Computed values

At the DFT-r2SCAN level, La<sub>2</sub>ScInO (P4/mmm, #123) shows a La 5d contribution to N(E<sub>F</sub>) in states per eV per La atom of 0.93, a La 4f contribution to N(E<sub>F</sub>) in states per eV per La atom of 0.12, a Sc 3d contribution to N(E<sub>F</sub>) in states per eV per Sc atom of 1.19, an In 5s contribution to N(E<sub>F</sub>) in states per eV per In atom of 0.014, an In 5p contribution to N(E<sub>F</sub>) in states per eV per In atom of 0.30 and an O 2p contribution to N(E<sub>F</sub>) in states per eV per O atom of 0.035.
At the DFT-r2SCAN level, PtV<sub>4</sub>S<sub>8</sub> (P6<sub>3</sub>/mmc, #194) shows a Pt 5d contribution to N(E<sub>F</sub>) in states per eV per Pt atom of 0.67, a V 3d contribution to N(E<sub>F</sub>) in states per eV per V atom of 0.76 and a S 3p contribution to N(E<sub>F</sub>) in states per eV per S atom of 0.15.
At the r2SCAN+rVV10 level, Ba<sub>4</sub>GaBi<sub>4</sub> (P4<sub>2</sub>/nmc, #137) shows a Ba 5d contribution to N(E<sub>F</sub>) in states per eV per Ba atom of 0.20, a Ga 4s contribution to N(E<sub>F</sub>) in states per eV per Ga atom of 0.002, a Ga 4p contribution to N(E<sub>F</sub>) in states per eV per Ga atom of 0.013, a Bi 6s contribution to N(E<sub>F</sub>) in states per eV per Bi atom of 0.005 and a Bi 6p contribution to N(E<sub>F</sub>) in states per eV per Bi atom of 0.93.
At the DFT-r2SCAN level, Fe<sub>3</sub>Ta<sub>2</sub>Se<sub>8</sub> (Pbam, #55) shows a Fe 3d contribution to N(E<sub>F</sub>) in states per eV per Fe atom of 0.43, a Ta 5d contribution to N(E<sub>F</sub>) in states per eV per Ta atom of 0.091 and a Se 4p contribution to N(E<sub>F</sub>) in states per eV per Se atom of 0.097.
According to r2SCAN+rVV10, Er5Sb3 (P63/mcm) has an Er 5d contribution to N(E<sub>F</sub>) in states per eV per Er atom of 0.94, a Sb 5s contribution to N(E<sub>F</sub>) in states per eV per Sb atom of 0.007 and a Sb 5p contribution to N(E<sub>F</sub>) in states per eV per Sb atom of 0.090.
According to DFT-r2SCAN, Fr<sub>3</sub>Ru<sub>2</sub>O<sub>8</sub> (R-3m, #166) has a Ru 4d contribution to N(E<sub>F</sub>) in states per eV per Ru atom of 1.76 and an O 2p contribution to N(E<sub>F</sub>) in states per eV per O atom of 0.71.
According to DFT-r2SCAN, Sc<sub>3</sub>VPt<sub>12</sub> (P4/mmm, #123) has a Sc 3d contribution to N(E<sub>F</sub>) in states per eV per Sc atom of 0.14, a V 3d contribution to N(E<sub>F</sub>) in states per eV per V atom of 1.06 and a Pt 5d contribution to N(E<sub>F</sub>) in states per eV per Pt atom of 0.69.
According to DFT-r2SCAN, Y<sub>2</sub>NbB<sub>6</sub> (P6/mmm, #191) has an Y 4d contribution to N(E<sub>F</sub>) in states per eV per Y atom of 0.39, a Nb 4d contribution to N(E<sub>F</sub>) in states per eV per Nb atom of 0.43 and a B 2p contribution to N(E<sub>F</sub>) in states per eV per B atom of 0.098.
According to DFT-r2SCAN, MgHfPdAu (F-43m) has a Hf 5d contribution to N(E<sub>F</sub>) in states per eV per Hf atom of 1.09, a Pd 4d contribution to N(E<sub>F</sub>) in states per eV per Pd atom of 0.23 and an Au 5d contribution to N(E<sub>F</sub>) in states per eV per Au atom of 0.11.
At the DFT-r2SCAN level, VFe3As4 (Pm) shows a V 3d contribution to N(E<sub>F</sub>) in states per eV per V atom of 0.18, a Fe 3d contribution to N(E<sub>F</sub>) in states per eV per Fe atom of 0.25, an As 4s contribution to N(E<sub>F</sub>) in states per eV per As atom of 0.006 and an As 4p contribution to N(E<sub>F</sub>) in states per eV per As atom of 0.039.
At the DFT-r2SCAN level, PdAu<sub>2</sub>Bi (Pmmn, #59) shows a Pd 4d contribution to N(E<sub>F</sub>) in states per eV per Pd atom of 0.21, an Au 5d contribution to N(E<sub>F</sub>) in states per eV per Au atom of 0.087, a Bi 6s contribution to N(E<sub>F</sub>) in states per eV per Bi atom of 0.024 and a Bi 6p contribution to N(E<sub>F</sub>) in states per eV per Bi atom of 0.43.
According to DFT-r2SCAN, Ni<sub>6</sub>AlGe (P4/mmm, #123) has a Ni 3d contribution to N(E<sub>F</sub>) in states per eV per Ni atom of 0.80, an Al 3p contribution to N(E<sub>F</sub>) in states per eV per Al atom of 0.051, a Ge 4s contribution to N(E<sub>F</sub>) in states per eV per Ge atom of 0.011 and a Ge 4p contribution to N(E<sub>F</sub>) in states per eV per Ge atom of 0.10.
At the r2SCAN+rVV10 level, Ca<sub>3</sub>SbP (Pmma, #51) shows a Ca 3d contribution to N(E<sub>F</sub>) in states per eV per Ca atom of 0.017, a Sb 5s contribution to N(E<sub>F</sub>) in states per eV per Sb atom of 0.001, a Sb 5p contribution to N(E<sub>F</sub>) in states per eV per Sb atom of 0.029 and a P 3p contribution to N(E<sub>F</sub>) in states per eV per P atom of 0.011.
At the DFT-r2SCAN level, LaEu<sub>2</sub>PdPt<sub>2</sub>Pb<sub>3</sub> (Amm2, #38) shows a La 5d contribution to N(E<sub>F</sub>) in states per eV per La atom of 0.71, a La 4f contribution to N(E<sub>F</sub>) in states per eV per La atom of 0.085, a Eu 5d contribution to N(E<sub>F</sub>) in states per eV per Eu atom of 0.53, a Eu 4f contribution to N(E<sub>F</sub>) in states per eV per Eu atom of 1.41, a Pd 4d contribution to N(E<sub>F</sub>) in states per eV per Pd atom of 0.27 and a Pt 5d contribution to N(E<sub>F</sub>) in states per eV per Pt atom of 0.22.
At the DFT-r2SCAN level, manganese tetraboride (Immm, #71) shows a Mn 3d contribution to N(E<sub>F</sub>) in states per eV per Mn atom of 0.18 and a B 2p contribution to N(E<sub>F</sub>) in states per eV per B atom of 0.026.
According to r2SCAN+rVV10, ruthenium monosulfide (P4/nmm, #129) has a Ru 4d contribution to N(E<sub>F</sub>) in states per eV per Ru atom of 0.41 and a S 3p contribution to N(E<sub>F</sub>) in states per eV per S atom of 0.14.
At the DFT-r2SCAN level, Hf<sub>3</sub>CPN (P-3m1, #164) shows a Hf 5d contribution to N(E<sub>F</sub>) in states per eV per Hf atom of 0.38, a C 2p contribution to N(E<sub>F</sub>) in states per eV per C atom of 0.043, a P 3p contribution to N(E<sub>F</sub>) in states per eV per P atom of 0.081 and a N 2p contribution to N(E<sub>F</sub>) in states per eV per N atom of 0.12.
According to DFT-r2SCAN, Y2Cu6Ga (P-3m1) has an Y 4d contribution to N(E<sub>F</sub>) in states per eV per Y atom of 0.76, a Cu 3d contribution to N(E<sub>F</sub>) in states per eV per Cu atom of 0.097, a Ga 4s contribution to N(E<sub>F</sub>) in states per eV per Ga atom of 0.038 and a Ga 4p contribution to N(E<sub>F</sub>) in states per eV per Ga atom of 0.43.
At the DFT-r2SCAN level, Mg2PtGe (P63/mmc) shows a Pt 5d contribution to N(E<sub>F</sub>) in states per eV per Pt atom of 0.11, a Ge 4s contribution to N(E<sub>F</sub>) in states per eV per Ge atom of 0.023 and a Ge 4p contribution to N(E<sub>F</sub>) in states per eV per Ge atom of 0.32.
According to DFT-r2SCAN, UCrGa2 (P21/m) has a U 6d contribution to N(E<sub>F</sub>) in states per eV per U atom of 0.14, a U 5f contribution to N(E<sub>F</sub>) in states per eV per U atom of 0.78, a Cr 3d contribution to N(E<sub>F</sub>) in states per eV per Cr atom of 0.28, a Ga 4s contribution to N(E<sub>F</sub>) in states per eV per Ga atom of 0.013 and a Ga 4p contribution to N(E<sub>F</sub>) in states per eV per Ga atom of 0.057.
At the DFT-r2SCAN level, SrAgAu2Al (I-4m2) shows a Sr 4d contribution to N(E<sub>F</sub>) in states per eV per Sr atom of 0.31, an Ag 4d contribution to N(E<sub>F</sub>) in states per eV per Ag atom of 0.043, an Au 5d contribution to N(E<sub>F</sub>) in states per eV per Au atom of 0.071 and an Al 3p contribution to N(E<sub>F</sub>) in states per eV per Al atom of 0.58.
At the DFT-r2SCAN level, MgRhAuZn (F-43m) shows a Rh 4d contribution to N(E<sub>F</sub>) in states per eV per Rh atom of 1.01, an Au 5d contribution to N(E<sub>F</sub>) in states per eV per Au atom of 0.15 and a Zn 3d contribution to N(E<sub>F</sub>) in states per eV per Zn atom of 0.008.
According to DFT-r2SCAN, La<sub>8</sub>Rh<sub>2</sub>C (C2/m, #12) has a La 5d contribution to N(E<sub>F</sub>) in states per eV per La atom of 0.89, a La 4f contribution to N(E<sub>F</sub>) in states per eV per La atom of 0.084, a Rh 4d contribution to N(E<sub>F</sub>) in states per eV per Rh atom of 0.23 and a C 2p contribution to N(E<sub>F</sub>) in states per eV per C atom of 0.24.
At the DFT-r2SCAN level, Sc<sub>12</sub>C<sub>5</sub>N (C2/m, #12) shows a Sc 3d contribution to N(E<sub>F</sub>) in states per eV per Sc atom of 0.53, a C 2p contribution to N(E<sub>F</sub>) in states per eV per C atom of 0.038 and a N 2p contribution to N(E<sub>F</sub>) in states per eV per N atom of 0.031.
At the DFT-r2SCAN level, Sc<sub>2</sub>PdCuIn<sub>4</sub> (Amm2, #38) shows a Sc 3d contribution to N(E<sub>F</sub>) in states per eV per Sc atom of 0.81, a Pd 4d contribution to N(E<sub>F</sub>) in states per eV per Pd atom of 0.11, a Cu 3d contribution to N(E<sub>F</sub>) in states per eV per Cu atom of 0.083, an In 5s contribution to N(E<sub>F</sub>) in states per eV per In atom of 0.025 and an In 5p contribution to N(E<sub>F</sub>) in states per eV per In atom of 0.20.
At the r2SCAN+rVV10 level, La<sub>3</sub>ScSb<sub>5</sub> (P6<sub>3</sub>/mcm, #193) shows a La 5d contribution to N(E<sub>F</sub>) in states per eV per La atom of 0.11, a La 4f contribution to N(E<sub>F</sub>) in states per eV per La atom of 0.064, a Sc 3d contribution to N(E<sub>F</sub>) in states per eV per Sc atom of 0.17, a Sb 5s contribution to N(E<sub>F</sub>) in states per eV per Sb atom of 0.011 and a Sb 5p contribution to N(E<sub>F</sub>) in states per eV per Sb atom of 0.31.
At the DFT-r2SCAN level, eta-carbide-type Ti<sub>4</sub>Ir<sub>2</sub>O shows a Ti 3d contribution to N(E<sub>F</sub>) in states per eV per Ti atom of 1.07, an Ir 5d contribution to N(E<sub>F</sub>) in states per eV per Ir atom of 0.50 and an O 2p contribution to N(E<sub>F</sub>) in states per eV per O atom of 0.040.
According to DFT-r2SCAN, Mn4Pt15Al (P4/mmm) has a Mn 3d contribution to N(E<sub>F</sub>) in states per eV per Mn atom of 0.21, a Pt 5d contribution to N(E<sub>F</sub>) in states per eV per Pt atom of 0.80 and an Al 3p contribution to N(E<sub>F</sub>) in states per eV per Al atom of 0.11.
At the DFT-r2SCAN level, PdAg2Au (F-43m) shows a Pd 4d contribution to N(E<sub>F</sub>) in states per eV per Pd atom of 0.27, an Ag 4d contribution to N(E<sub>F</sub>) in states per eV per Ag atom of 0.041 and an Au 5d contribution to N(E<sub>F</sub>) in states per eV per Au atom of 0.062.
At the DFT-r2SCAN level, Zr<sub>4</sub>AuAlN<sub>2</sub> (P-6m2, #187) shows a Zr 4d contribution to N(E<sub>F</sub>) in states per eV per Zr atom of 0.60, an Au 5d contribution to N(E<sub>F</sub>) in states per eV per Au atom of 0.12, an Al 3p contribution to N(E<sub>F</sub>) in states per eV per Al atom of 0.15 and a N 2p contribution to N(E<sub>F</sub>) in states per eV per N atom of 0.077.
According to DFT-r2SCAN, Ni<sub>7</sub>GaB<sub>2</sub> (I4/mmm, #139) has a Ni 3d contribution to N(E<sub>F</sub>) in states per eV per Ni atom of 0.68, a Ga 4s contribution to N(E<sub>F</sub>) in states per eV per Ga atom of 0.10, a Ga 4p contribution to N(E<sub>F</sub>) in states per eV per Ga atom of 0.14 and a B 2p contribution to N(E<sub>F</sub>) in states per eV per B atom of 0.13.
According to DFT-r2SCAN, Co2VSi (P4/mmm) has a Co 3d contribution to N(E<sub>F</sub>) in states per eV per Co atom of 0.45, a V 3d contribution to N(E<sub>F</sub>) in states per eV per V atom of 0.78 and a Si 3p contribution to N(E<sub>F</sub>) in states per eV per Si atom of 0.041.